Calculated properties

With PET-OMat-S (machine-learned potential), we obtain for Sn2Pb2TeSe3 [#139] a cell volume of 486.7 Å³ and a number of formula units Z of 2.
With rMS-RPBEl, we obtain for CuNiAg2 [#123] a unit cell volume of 56.25 Å³, a number of formula units Z of 1 and a volume per atom of 14.06 Å³.
With PBEsol, we obtain for LaMnC2 [P41] a conventional cell volume (16 atoms) of 220.3 Å³.
Calculations on ZnAu2CdBa [#22] with vdW-DF yield a conventional cell volume (20 atoms) of 540.9 Å³.
Calculations on ZnSe [#194] with PBEsol yield a unit cell volume (4 atoms) of 73.83 Å³.
Calculations on MoTaS4 [#51] with optPBE-vdW yield a unit cell volume of 235.1 Å³ and a number of formula units Z of 2.
Calculations on BiIn [#10] with r²SCAN yield a volume of the conventional unit cell of 59.88 Å³ and a number of atoms in the cell of 2.
With HSE06, we obtain for Sr3BaO4 [#221] a unit cell volume of 145.8 Å³, a number of atoms in the cell of 8 and a volume per atom of 18.22 Å³.
With LDA, we obtain for Zr2WMo [P4mm] a cell volume V of 71.45 Å³, a number of atoms in the cell of 4 and a volume per atom of 17.86 Å³.
Calculations on Mn4Y2O7 [#12] with r2SCAN+U yield a conventional cell volume of 331.5 Å³ and a number of formula units Z of 2.
Calculations on TiMg4O5 [#13] with r2SCAN+U yield a cell volume of 190.0 Å³ and a number of formula units Z of 2.
With PET-MAD-S 1.6+D3(BJ) (machine-learned potential), we obtain for AsP3 [Pm] a cell volume V (Z = 1) of 83.50 Å³.
With vdW-DF-cx, we obtain for GeNF [#164] a cell volume V (12 atoms) of 164.6 Å³ and a volume per atom of 13.72 Å³.
With PBEsol, we obtain for SnCd3Se4 [Fmmm] a cell volume V of 743.0 Å³ and a number of formula units Z of 4.
Calculations on Al2InNSb2 [#8] with PBEsol yield a unit cell volume (Z = 2) of 267.2 Å³.
With PBEsol, we obtain for Ni2CoSe4 [#12] a conventional cell volume (Z = 2) of 219.0 Å³.